DFT results

Task: estimate the GFN1-xTB (tight binding) result for SnSiGe2 (space group P-4m2).
Answer: unit-cell volume 101.0 Å³ and number of atoms in the cell 4

Task: estimate the rVV10 result for low-temperature germanium disulfide (space group Fdd2).
Answer: cell volume 1865 Å³ and number of atoms in the cell 72

Task: estimate the PET-MAD-S 1.6 (machine-learned potential) result for AlGaIn2Sb4 (space group R3m).
Answer: unit cell volume (hexagonal axes) 769.7 Å³ and number of formula units Z 3

Q: What does r2SCAN+rVV10 give for Ho$_{2}$Mg (space group I4/mmm)?
A: The unit cell volume is 170.0 Å³, the number of formula units Z is 2 and the volume per atom is 28.33 Å³.

Task: estimate the r2SCAN result for N$_{4}$Ti$_{3}$V (space group Pm$\bar{3}$m).
Answer: volume of the unit cell 75.41 Å³ and number of atoms in the cell 8

Q: What does PBEsol give for Pt$_{3}$Ti$_{2}$ (space group Cmcm)?
A: The cell volume (Z = 4) is 305.2 Å³.

Task: estimate the r2SCAN result for Rb4BeAsP (space group R3m).
Answer: unit cell volume (hexagonal axes) 786.0 Å³, number of atoms in the cell 21 and volume per atom 37.43 Å³

Q: What does PBEsol give for CoTi2 (space group Fm-3m)?
A: The volume of the unit cell is 186.8 Å³, the number of atoms in the cell is 12 and the volume per atom is 15.57 Å³.